Computed values

| formula | symmetry | method | remark | result |
|---|---|---|---|---|
| Cu3Ga5As2Se6 | P-42m | HSE06 | - | net moment 0.00 μB/formula unit |
| wolframite-type ferric vanadate | P2/c | r2SCAN+U | - | net magnetic moment 0.00 μB per formula unit |
| orthorhombic CeTe3 (cerium tritelluride) | Cmcm | rVV10 | in its own antiferromagnetic order | total magnetization per formula unit 0.00 μB |
| tetragonal LaMoO6Sb | P-421m | r2SCAN+rVV10 | - | magnetic moment 0.00 μB/formula unit |
| Li7Ag2As3 | Imm2 | HSE06 | - | total spin moment 0.00 μB/formula unit |
| V4FeB2P | I4/mcm | r2SCAN | - | magnetic moment 0.00 μB/formula unit |
| orthorhombic HoIn4Tl2 | Cmmm | r2SCAN | 4f moments left out | net magnetic moment 0.00 μB/formula unit |
| trigonal Ga2Mn2Sn | P-3m1 | vdW-DF-C09 | another spin order may be lower | magnetic moment 4.26 μB/formula unit |